Computed values

trigonal TaTi₃C₂As₂ in P3m1, no. 156 | r²SCAN | band centre from the Fermi level (filled shells, As 4s) -11.34 eV | electrons per atom (filled shells, As 4p) 3.7 | band centre from the Fermi level (filled shells, As 4p) -3.44 eV
orthorhombic Zn₂Ir₂RuMgY₃ in Amm2, no. 38 | r²SCAN (remark: metallic, and in good metals electrons carry most of the heat) | bulk over shear modulus 2.63 | longitudinal sound speed 4.36 km/s | transverse sound speed 2.19 km/s | mean sound speed 2.45 km/s | Debye temperature 272 K | minimum lattice thermal conductivity 0.68 W/(m K)
ScHfCoCu in F-43m | r²SCAN | sizes of spin moments (with spin-orbit coupling, Sc) 0.19 μB | sizes of spin moments (with spin-orbit coupling, Hf) 0.19 μB | sizes of spin moments (with spin-orbit coupling, Co) 1.34 μB | net spin moment (with spin-orbit coupling) 0.49 μB per formula unit
MgTiTa in P4/nmm, Al substituting for Mg, 25% Al | LDA | density of states within about 0.4 eV of the Fermi level 0.959 states/eV per atom
Tl2ThCl6 in P21/c | r2SCAN+rVV10 | energy above hull 60 meV/atom | cohesive energy 4.07 eV/atom | density 5.02 g/cm³ | formation energy with spin-orbit coupling -1.924 eV/atom
Y2CBr2 in R-3m | HSE | calculated least direct gap 1.66 eV | calculated band gap with spin-orbit coupling 1.55 eV
Hf1.25Ti3.75Si4 in P41212, random alloy | r²SCAN | formation energy -0.81 eV/atom
tetragonal GaPr₄La in P4/mmm, no. 123 | r²SCAN | density 6.35 g/cm³ | energy above competing phases 40 meV/atom | states at Fermi level 0.91 per eV per atom
tetragonal TcReW₂ in P4₂/mmc, no. 131 | r²SCAN | formation energy 0.07 eV/atom
half-Heusler LuNiBi in F-43m | r²SCAN | formation energy -0.69 eV/atom
tetragonal Ru₅Zr₂B₂Sb in P4/mbm, no. 127 | r²SCAN | field gradient Vzz (Zr) -4.35 ×10²¹ V/m² | field gradient's asymmetry (Zr) 0.27 | quadrupole coupling size (Zr) 18.5 MHz | highest NQR line (Zr) 5.48 MHz | field gradient Vzz (B) 0.14 ×10²¹ V/m² | field gradient's asymmetry (B) 0.55
HfTi4S3Se7 in P3m1, on the lattice of HfSn4S3Se7 | rVV10 | lowest optical phonon at the zone centre (negative if imaginary) -72.29 cm⁻¹
cubic In₃Li₁₃ in Fd3̄m, no. 227 | r²SCAN | mean Bader basin volume (Li) 4.3 Å³ | mean Bader basin volume (In) 79.0 Å³
cubic Pa₄Na₃RbO₁₂ in Im3̄, no. 204 | r²SCAN | distance to the next valence band 0.00 eV
trigonal GeSi₃O₈ in P3₂21, no. 154, conduction-band electrons | HSE06+SOC | highest power factor over relaxation time (300 K) 3.0 ×10¹⁰ W/(m K² s) | highest power factor over relaxation time (600 K) 8.3 ×10¹⁰ W/(m K² s) | highest power factor over relaxation time (900 K) 14 ×10¹⁰ W/(m K² s)
Pmmn Cu3Sn(021) on R-3m Bi2Te3(0001) | r2SCAN+rVV10 (remark: this method failed a lab check: work of separation) | work of separation 0.55 J/m²